First-principles data

r2SCAN gives triclinic Ca2ZrTiGe2O10 (P-1, #2) a principal EFG component Vzz at the Ca site of 4.40 ×10²¹ V/m², an asymmetry parameter η of the Ca EFG tensor of 0.67, a magnitude of CQ(Ca) of 4.34 MHz, a frequency of the uppermost Ca NQR line of 0.886 MHz, a principal EFG component Vzz at the Zr site of -8.07 ×10²¹ V/m² and an asymmetry parameter η of the Zr EFG tensor of 0.64.
r2SCAN gives orthorhombic FeRuIr4 (Cmc21, #36) a principal EFG component Vzz at the Fe site of -1.88 ×10²¹ V/m², a principal EFG component Vzz at the Ru site of -1.58 ×10²¹ V/m² and a magnitude of CQ(Ru) of 17.6 MHz.
r2SCAN predicts that LiHgNpO5 (C2/c) has a principal EFG component Vzz at the Li site of 0.103 ×10²¹ V/m², an asymmetry parameter η of the Li EFG tensor of 0.60, a magnitude of CQ(Li) of 0.099 MHz, a frequency of the uppermost Li NQR line of 0.052 MHz, a principal EFG component Vzz at the Np site of 117 ×10²¹ V/m² and an asymmetry parameter η of the Np EFG tensor of 0.12.
r2SCAN+rVV10 predicts that rhombohedral LiAc2USe6 (R3, #146) has a principal EFG component Vzz at the Li site of 0.026 ×10²¹ V/m², an asymmetry parameter η of the Li EFG tensor of 0.00, a magnitude of CQ(Li) of 0.025 MHz and a frequency of the uppermost Li NQR line of 0.013 MHz.
r2SCAN predicts that PmSmO2Cl2 (P4mm) has a principal EFG component Vzz at the O site of -0.191 ×10²¹ V/m², an asymmetry parameter η of the O EFG tensor of 0.70, a magnitude of CQ(O) of 0.118 MHz and a frequency of the uppermost O NQR line of 0.033 MHz.
r2SCAN gives Ag2Al2GeS6 (C2/m) a principal EFG component Vzz at the Ge site of -2.04 ×10²¹ V/m², an asymmetry parameter η of the Ge EFG tensor of 0.03, a magnitude of CQ(Ge) of 9.69 MHz and a frequency of the uppermost Ge NQR line of 1.61 MHz.
r2SCAN gives monoclinic Sc4Nb2In3C3 (C2/c, #15) a principal EFG component Vzz at the Nb site of 5.93 ×10²¹ V/m², an asymmetry parameter η of the Nb EFG tensor of 0.52, a magnitude of CQ(Nb) of 45.9 MHz and a frequency of the uppermost Nb NQR line of 7.47 MHz.
r2SCAN gives tetragonal CaLaIr4Ga4 (P4/mmm, #123) a principal EFG component Vzz at the Ca site of -3.18 ×10²¹ V/m², an asymmetry parameter η of the Ca EFG tensor of 0.00, a magnitude of CQ(Ca) of 3.14 MHz, a frequency of the uppermost Ca NQR line of 0.672 MHz, a principal EFG component Vzz at the La site of -20.2 ×10²¹ V/m² and an asymmetry parameter η of the La EFG tensor of 0.00.
r2SCAN+rVV10 gives tetragonal CsRbTl2Br8 (I-4, #82) a principal EFG component Vzz at the Cs site of 0.33 ×10²¹ V/m², an asymmetry parameter η of the Cs EFG tensor of 0.00, a magnitude of CQ(Cs) of 0.027 MHz, a frequency of the uppermost Cs NQR line of 0.006 MHz, a principal EFG component Vzz at the Rb site of 0.44 ×10²¹ V/m² and an asymmetry parameter η of the Rb EFG tensor of 0.00.
r2SCAN+rVV10 predicts that trigonal TlDyCdCl6 (P-31c, #163) has a principal EFG component Vzz at the Cd site of -0.22 ×10²¹ V/m², an asymmetry parameter η of the Cd EFG tensor of 0.00, a principal EFG component Vzz at the Cl site of -5.35 ×10²¹ V/m² and an asymmetry parameter η of the Cl EFG tensor of 0.68.
r2SCAN+U+rVV10 predicts that monoclinic RbV2Br6 (C2/m, #12) has a principal EFG component Vzz at the Rb site of -3.02 ×10²¹ V/m², an asymmetry parameter η of the Rb EFG tensor of 0.07, a magnitude of CQ(Rb) of 9.75 MHz, a frequency of the uppermost Rb NQR line of 4.88 MHz, a principal EFG component Vzz at the V site of 3.26 ×10²¹ V/m² and an asymmetry parameter η of the V EFG tensor of 0.03.
r2SCAN predicts that orthorhombic Sr2MgAu (Amm2, #38) has a principal EFG component Vzz at the Mg site of 1.15 ×10²¹ V/m², an asymmetry parameter η of the Mg EFG tensor of 0.82, a magnitude of CQ(Mg) of 5.51 MHz and a frequency of the uppermost Mg NQR line of 1.50 MHz.
r2SCAN+rVV10 predicts that rhombohedral Na3Tl3ZnBr8 (R-3m, #166) has a principal EFG component Vzz at the Na site of 0.32 ×10²¹ V/m², an asymmetry parameter η of the Na EFG tensor of 0.32, a magnitude of CQ(Na) of 0.802 MHz, a frequency of the uppermost Na NQR line of 0.408 MHz, a principal EFG component Vzz at the Tl site of -8.47 ×10²¹ V/m² and an asymmetry parameter η of the Tl EFG tensor of 0.51.
r2SCAN predicts that orthorhombic Ca3PbH2 (Cmcm, #63) has a principal EFG component Vzz at the Pb site of -13.9 ×10²¹ V/m², an asymmetry parameter η of the Pb EFG tensor of 0.17, a principal EFG component Vzz at the H site of -0.041 ×10²¹ V/m², an asymmetry parameter η of the H EFG tensor of 0.11, a magnitude of CQ(H) of 0.0029 MHz and a frequency of the uppermost H NQR line of 0.0022 MHz.
r2SCAN gives monoclinic Sc2W4Ge3C3 (C2/c, #15) a principal EFG component Vzz at the Sc site of -1.56 ×10²¹ V/m², an asymmetry parameter η of the Sc EFG tensor of 0.58, a magnitude of CQ(Sc) of 8.28 MHz and a frequency of the uppermost Sc NQR line of 1.71 MHz.
r2SCAN predicts that hexagonal SrCo2Ga (P63/mmc, #194) has a principal EFG component Vzz at the Sr site of -11.5 ×10²¹ V/m², an asymmetry parameter η of the Sr EFG tensor of 0.00, a magnitude of CQ(Sr) of 84.9 MHz, a frequency of the uppermost Sr NQR line of 14.1 MHz, a principal EFG component Vzz at the Co site of 2.03 ×10²¹ V/m² and an asymmetry parameter η of the Co EFG tensor of 0.00.
r2SCAN+rVV10 gives monoclinic LaAgSe2 (P21/c, #14) a principal EFG component Vzz at the Ag site of -3.83 ×10²¹ V/m², an asymmetry parameter η of the Ag EFG tensor of 0.67, a principal EFG component Vzz at the La site of -6.04 ×10²¹ V/m², an asymmetry parameter η of the La EFG tensor of 0.54, a magnitude of CQ(La) of 30.1 MHz and a frequency of the uppermost La NQR line of 6.24 MHz.
r2SCAN predicts that MgRh3Zn2 (P4/mmm) has a principal EFG component Vzz at the Mg site of 0.13 ×10²¹ V/m², an asymmetry parameter η of the Mg EFG tensor of 0.00, a magnitude of CQ(Mg) of 0.603 MHz, a frequency of the uppermost Mg NQR line of 0.181 MHz, a principal EFG component Vzz at the Zn site of -0.14 ×10²¹ V/m² and an asymmetry parameter η of the Zn EFG tensor of 0.00.
r2SCAN gives tetragonal Ti2RhGa2 (P4/mbm, #127) a principal EFG component Vzz at the Ga site of 2.44 ×10²¹ V/m², an asymmetry parameter η of the Ga EFG tensor of 0.44, a magnitude of CQ(Ga) of 10.1 MHz and a frequency of the uppermost Ga NQR line of 5.20 MHz.
r2SCAN gives hexagonal Ca3AuSn3Ge2 (P-62m, #189) a principal EFG component Vzz at the Ge site of -14.9 ×10²¹ V/m², an asymmetry parameter η of the Ge EFG tensor of 0.00, a magnitude of CQ(Ge) of 70.4 MHz and a frequency of the uppermost Ge NQR line of 11.7 MHz.
r2SCAN+U predicts that cubic Rb4AgNp3O12 (Im-3m, #229) has a principal EFG component Vzz at the Rb site of 1.20 ×10²¹ V/m², an asymmetry parameter η of the Rb EFG tensor of 0.00, a magnitude of CQ(Rb) of 3.87 MHz, a frequency of the uppermost Rb NQR line of 1.93 MHz and a principal EFG component Vzz at the Ag site of 0.00 ×10²¹ V/m².
r2SCAN predicts that orthorhombic PdPtB (Fdd2, #43) has a principal EFG component Vzz at the Pd site of -2.44 ×10²¹ V/m², an asymmetry parameter η of the Pd EFG tensor of 0.56, a magnitude of CQ(Pd) of 38.9 MHz, a frequency of the uppermost Pd NQR line of 11.1 MHz, a principal EFG component Vzz at the B site of -0.49 ×10²¹ V/m² and an asymmetry parameter η of the B EFG tensor of 0.80.
r2SCAN gives tetragonal YbMn2Si2 (I4/mmm, #139) a principal EFG component Vzz at the Mn site of 0.98 ×10²¹ V/m², an asymmetry parameter η of the Mn EFG tensor of 0.00, a magnitude of CQ(Mn) of 7.85 MHz, a frequency of the uppermost Mn NQR line of 2.35 MHz, a principal EFG component Vzz at the Si site of 2.13 ×10²¹ V/m² and an asymmetry parameter η of the Si EFG tensor of 0.00.
r2SCAN+rVV10 gives rhombohedral La2SbS (R-3m, #166) a principal EFG component Vzz at the La site of 1.91 ×10²¹ V/m², an asymmetry parameter η of the La EFG tensor of 0.00, a magnitude of CQ(La) of 9.50 MHz, a frequency of the uppermost La NQR line of 2.04 MHz, a principal EFG component Vzz at the Sb site of 1.80 ×10²¹ V/m² and an asymmetry parameter η of the Sb EFG tensor of 0.00.
r2SCAN+rVV10 predicts that monoclinic RhIrBi6 (C2/m, #12) has a principal EFG component Vzz at the Rh site of -0.66 ×10²¹ V/m² and an asymmetry parameter η of the Rh EFG tensor of 0.19.
r2SCAN predicts that Sr2Ni3IrGe4 (P-4m2) has a principal EFG component Vzz at the Sr site of -0.64 ×10²¹ V/m², an asymmetry parameter η of the Sr EFG tensor of 0.03, a magnitude of CQ(Sr) of 4.72 MHz and a frequency of the uppermost Sr NQR line of 0.786 MHz.
r2SCAN+rVV10 predicts that rhombohedral Tl3Sc3TiSe8 (R-3m, #166) has a principal EFG component Vzz at the Tl site of -9.69 ×10²¹ V/m², an asymmetry parameter η of the Tl EFG tensor of 0.07, a principal EFG component Vzz at the Sc site of -0.58 ×10²¹ V/m², an asymmetry parameter η of the Sc EFG tensor of 0.08, a magnitude of CQ(Sc) of 3.09 MHz and a frequency of the uppermost Sc NQR line of 0.661 MHz.
r2SCAN+rVV10 gives SrCdInBr5 (C2/c) a principal EFG component Vzz at the Sr site of -4.08 ×10²¹ V/m², an asymmetry parameter η of the Sr EFG tensor of 0.15, a magnitude of CQ(Sr) of 30.1 MHz, a frequency of the uppermost Sr NQR line of 5.01 MHz, a principal EFG component Vzz at the Cd site of -3.75 ×10²¹ V/m² and an asymmetry parameter η of the Cd EFG tensor of 0.30.
r2SCAN gives rhombohedral Rb2Sr(SeO3)2 (R-3m, #166) a principal EFG component Vzz at the Rb site of 0.77 ×10²¹ V/m², an asymmetry parameter η of the Rb EFG tensor of 0.00, a magnitude of CQ(Rb) of 2.48 MHz, a frequency of the uppermost Rb NQR line of 1.24 MHz, a principal EFG component Vzz at the Sr site of -4.88 ×10²¹ V/m² and an asymmetry parameter η of the Sr EFG tensor of 0.00.
r2SCAN gives K2Ag2GeS4 (Fddd) a principal EFG component Vzz at the K site of -1.77 ×10²¹ V/m², an asymmetry parameter η of the K EFG tensor of 0.53, a magnitude of CQ(K) of 2.58 MHz, a frequency of the uppermost K NQR line of 1.35 MHz, a principal EFG component Vzz at the Ag site of -20.3 ×10²¹ V/m² and an asymmetry parameter η of the Ag EFG tensor of 0.33.
r2SCAN predicts that orthorhombic ordered W0.5Mo0.5Co3 (Pmm2, #25) has a principal EFG component Vzz at the W site of -4.19 ×10²¹ V/m², an asymmetry parameter η of the W EFG tensor of 0.44, a principal EFG component Vzz at the Mo site of -2.13 ×10²¹ V/m², an asymmetry parameter η of the Mo EFG tensor of 0.55, a magnitude of CQ(Mo) of 1.13 MHz and a frequency of the uppermost Mo NQR line of 0.323 MHz.
r2SCAN+rVV10 predicts that orthorhombic BaLa2Te4 (Cmcm, #63) has a principal EFG component Vzz at the Ba site of 7.20 ×10²¹ V/m², an asymmetry parameter η of the Ba EFG tensor of 0.35, a magnitude of CQ(Ba) of 41.1 MHz, a frequency of the uppermost Ba NQR line of 21.0 MHz, a principal EFG component Vzz at the La site of -5.30 ×10²¹ V/m² and an asymmetry parameter η of the La EFG tensor of 0.35.